Simulation summary

compound  space group  theory  remark  result
Ba1 O2 Zn1  P3121, trigonal  HSE06  -  volume of the unit cell (Z = 3) 202.6 Å³
Ge3 In4 O14 Sn1  R-3m, rhombohedral  r2SCAN  -  volume of the unit cell (hexagonal axes) 722.7 Å³; number of formula units Z 3; volume per atom 10.95 Å³
Cd5 S7 Se1 Zn3  R3m, rhombohedral  PET-MAD-S 1.6 (machine-learned potential)  -  volume of the unit cell (hexagonal axes, 48 atoms) 1129 Å³
Ca7 Ga4 Zn4  Immm, orthorhombic  r2SCAN+rVV10  -  volume of the unit cell 739.2 Å³; number of atoms in the cell 30
In2PAs  Cm  PET-OMAD-S (machine-learned potential)  -  volume of the unit cell (16 atoms) 428.3 Å³; volume per atom 26.77 Å³
Be1 Cl2 F1 K1  Pnma, orthorhombic  r2SCAN  -  volume of the unit cell 493.2 Å³; number of formula units Z 4
NiAs-type MoN  -  PET-OMat-S (machine-learned potential)  -  volume of the unit cell (4 atoms) 40.19 Å³; volume per atom 10.05 Å³
KCeF5  Immm  r2SCAN  -  volume of the unit cell (14 atoms) 316.8 Å³; volume per atom 22.63 Å³
Ga1 In1 Se2  P63mc, hexagonal  PET-OMat-S+D3(BJ) (machine-learned potential)  -  volume of the unit cell 215.7 Å³; number of formula units Z 2
L12-ordered CoNi3  -  EAM (force field)  -  volume of the unit cell (Z = 1) 43.84 Å³
Au1 Cr1 Mn2 N1  P4/mmm, tetragonal  PET-OMat-S (machine-learned potential)  -  volume of the unit cell 62.48 Å³; number of formula units Z 1
Lu1 Rh1  Pm-3m, cubic  r2SCAN  -  volume of the unit cell 37.02 Å³; number of atoms in the cell 2
TiSiO4  I-4  revPBE  -  volume of the unit cell 253.2 Å³; number of atoms in the cell 12; volume per atom 21.10 Å³
Ba2Ag4InSn3  P-4m2  vdW-DF-cx  -  volume of the unit cell (10 atoms) 258.8 Å³
Be2 Si2 Ti1  P4/mmm, tetragonal  r2SCAN  -  volume of the unit cell 62.70 Å³; number of formula units Z 1; volume per atom 12.54 Å³
Sc3Bi2Se  Immm  r2SCAN+SOC  -  volume of the unit cell (12 atoms) 297.1 Å³; volume per atom 24.76 Å³
Fe2 Ir2 Pt3 Rh2  Cm, monoclinic  MACE-MPA-0 (machine-learned potential)  not the ground state  volume of the unit cell 258.1 Å³; number of atoms in the cell 18
As6 Mo2 Nb1 Ta1  Cm, monoclinic  HSE06  -  volume of the unit cell 359.5 Å³; number of atoms in the cell 20; volume per atom 17.98 Å³
Al1 Au1 Ti1  P63/mmc, hexagonal  r2SCAN  -  volume of the unit cell (6 atoms) 98.22 Å³; volume per atom 16.37 Å³
Au1 Cu6 Sn1  P-6m2, hexagonal  HSE06  -  volume of the unit cell 111.3 Å³; number of formula units Z 1
Ba2 Hf1 O6 Sb1  Cmmm, orthorhombic  r2SCAN  -  volume of the unit cell 597.6 Å³; number of formula units Z 4
WMoTe4  R3m  LDA  -  volume of the unit cell (hexagonal axes, 18 atoms) 438.0 Å³
Br1 Cl2 Fe1  C2/m, monoclinic  r2SCAN+U  -  volume of the unit cell 417.6 Å³; number of formula units Z 4
ordered Mg0.25Zn0.75O  Cmmm, orthorhombic  LDA  -  volume of the unit cell 149.0 Å³; number of atoms in the cell 16
MnAl6C5  P2/c  r2SCAN  -  volume of the unit cell (Z = 2) 274.8 Å³
zinc-blende BeSe  F-43m, cubic  PBEsol  -  volume of the unit cell 135.2 Å³; number of formula units Z 4
Ga3 O7 Sr1 Y1  Cmm2, orthorhombic  r2SCAN+rVV10  -  volume of the unit cell (48 atoms) 651.4 Å³; volume per atom 13.57 Å³
Al4 Ca1 Mg4 N8 Sr1  P1, triclinic  PBEsol  -  volume of the unit cell 218.6 Å³; number of formula units Z 1; volume per atom 12.14 Å³
Ba1 S3 Zr1  Cmmm, orthorhombic  HSE06  -  volume of the unit cell (Z = 4) 507.5 Å³; volume per atom 25.37 Å³
K1 Pd1 Sb2  R3m, rhombohedral  r2SCAN+rVV10  -  volume of the unit cell (hexagonal axes, 12 atoms) 343.3 Å³
cuspidine-type La4Ga2O9  -  r2SCANh  -  volume of the unit cell 975.6 Å³; number of formula units Z 4
HfZr2Al2N5  R-3m  PBEsol  -  volume of the unit cell (hexagonal axes) 313.2 Å³; number of formula units Z 3; volume per atom 10.44 Å³